Computed values

When glassy Si$_{0.822}$N$_{0.178}$:H (27 at.% H, ρ = 1.966 g/cm³) is calculated with r2SCAN+rVV10 (remark: a learned potential made the glass), the pressure is -1.4 GPa. We ran r2SCAN+rVV10 on glassy SiB$_{0.127}$N$_{0.139}$ (ρ = 2.330 g/cm³) (remark: a learned potential made the glass) and found that its pressure is -1.0 GPa. We ran r2SCAN+rVV10 on amorphous C72Si21H7 at 1.979 g/cm³ (remark: a learned potential made the glass) and found that its pressure is -1.9 GPa. When glassy B$_{0.688}$N$_{0.312}$:H (7 at.% H, ρ = 3.092 g/cm³) is calculated with r2SCAN+rVV10 (remark: a learned potential made the glass; the glass is under strong stress), the pressure is 25.5 GPa. We ran r2SCAN+rVV10 on amorphous H35C27B20N18 at 2.820 g/cm³ (remark: a learned potential made the glass; the glass is under strong stress) and found that its pressure is 45.0 GPa.